DFT results

| Crystal | Symmetry | Theory | Result |
|---|---|---|---|
| tetragonal bismuth tetroxide | I41/amd | DFT-PBEsol | volume of the unit cell (12 atoms) 210.3 Å³ |
| Fe3Ni3Al2Si12 | Imm2 | DFT-r2SCAN | volume of the unit cell 510.4 Å³; number of atoms in the cell 40; volume per atom 12.76 Å³ |
| rhombohedral Sb2Te2S | R-3m | optB86b-vdW | volume of the unit cell (hexagonal axes) 445.8 Å³; number of atoms in the cell 15 |
| trigonal HfAs2O6F2 | P-3m1 | r2SCAN+D3(BJ) | volume of the unit cell 162.1 Å³; number of formula units Z 1; volume per atom 14.74 Å³ |
| hexagonal WC | P-6m2 | revPBE | volume of the unit cell 21.26 Å³; number of formula units Z 1; volume per atom 10.63 Å³ |
| monoclinic Pt3AgCu4 intermetallic | P2/m | EAM (force field) | volume of the unit cell 104.9 Å³; number of atoms in the cell 8 |
| LuScH2Br4 | P-6m2 | SevenNet-l3i5+D3(BJ) (machine-learned potential) | volume of the unit cell 158.3 Å³; number of formula units Z 1 |
| cubic hafnium disulphide | Fd-3m | DFT-r2SCAN | volume of the unit cell 1102 Å³; number of atoms in the cell 48; volume per atom 22.95 Å³ |
| epsilon-LiV2O5 | - | SevenNet-l3i5 (machine-learned potential) | volume of the unit cell (Z = 2) 196.5 Å³; volume per atom 12.28 Å³ |
| tetragonal TaVRh2 intermetallic | P4/mmm | DFT-r2SCAN | volume of the unit cell (Z = 1) 58.32 Å³ |
| tetragonal In2GaAlSe4 (indium gallium aluminum selenide) | I-4 | DFT-r2SCAN | volume of the unit cell 445.8 Å³; number of formula units Z 2 |
| MgCd3STe3 | R3m | PBEsol+U | volume of the unit cell (hexagonal axes) 757.0 Å³; number of formula units Z 3 |
| monoclinic Pb5Si3 (lead silicide) | Cm | r2SCAN+SOC | volume of the unit cell 520.5 Å³; number of atoms in the cell 16 |
| tetragonal LuPtSi (lutetium platinum silicide) | I41md | DFT-r2SCAN | volume of the unit cell 230.3 Å³; number of atoms in the cell 12 |
| orthorhombic calcium fluoride | Pnma | PET-MAD-S 1.6 (machine-learned potential) | volume of the unit cell (12 atoms) 147.7 Å³ |
| monoclinic VOBrCl | C2 | r2SCAN+rVV10 | volume of the unit cell 318.7 Å³; number of atoms in the cell 16 |
| In2GaAs3 | P3m1 | PET-OMAD-S (machine-learned potential) | volume of the unit cell (6 atoms) 158.6 Å³; volume per atom 26.43 Å³ |
| monoclinic PdPt3Ni4Si8 (palladium platinum nickel silicide) | Pm | DFT-PBEsol | volume of the unit cell (Z = 1) 214.1 Å³; volume per atom 13.38 Å³ |
| orthorhombic HfSnO4 (hafnium tin oxide) | Cmmm | PET-MAD-S 1.6 (machine-learned potential) | volume of the unit cell (Z = 2) 147.9 Å³ |
| Zn2In2Se3S | P4/mmm | DFT-PBEsol | volume of the unit cell 165.5 Å³; number of atoms in the cell 8; volume per atom 20.69 Å³ |
| rhombohedral potassium metaborate | R-3c | vdW-DF2 | volume of the unit cell (hexagonal axes) 1061 Å³; number of atoms in the cell 72 |
| tetragonal LaNi2SnP (lanthanum nickel tin phosphide) | P4/nmm | DFT-r2SCAN | volume of the unit cell (Z = 2) 180.9 Å³ |
| rhombohedral BiGa3S2Te4 | R3m | HSE06+D3(BJ) | volume of the unit cell (hexagonal axes, 30 atoms) 737.8 Å³ |
| rhombohedral PbGe (lead germanide) | R-3m | DFT (LDA) | volume of the unit cell (hexagonal axes) 314.3 Å³; number of atoms in the cell 12 |
| trigonal ordered Cd0.5Zn0.5Se | P3m1 | DFT-PBEsol | volume of the unit cell 100.9 Å³; number of atoms in the cell 4; volume per atom 25.23 Å³ |
| monoclinic VSnTeS2Se | Cm | rVV10 | volume of the unit cell 594.1 Å³; number of formula units Z 4 |
| rhombohedral LaH2I | R-3m | r2SCAN+rVV10 | volume of the unit cell (hexagonal axes, 24 atoms) 497.0 Å³ |
| tetragonal HfPdCuGe2 (hafnium palladium copper germanide) | I-4m2 | DFT-r2SCAN | volume of the unit cell 159.3 Å³; number of formula units Z 2 |
| tetragonal EuNiGa6 intermetallic | P4/mmm | MACE-MPA-0 (machine-learned potential) | volume of the unit cell 149.3 Å³; number of formula units Z 1 |
| calomel (mercury(I) chloride) | - | DFT-r2SCAN | volume of the unit cell 225.8 Å³; number of atoms in the cell 8; volume per atom 28.23 Å³ |
| Be2GeSiAs2P2 | P1 | DFT-HSE06 | volume of the unit cell 144.2 Å³; number of formula units Z 1; volume per atom 18.03 Å³ |
| chalcopyrite silver aluminium telluride | - | DFT (LDA) | volume of the unit cell (16 atoms) 463.4 Å³; volume per atom 28.96 Å³ |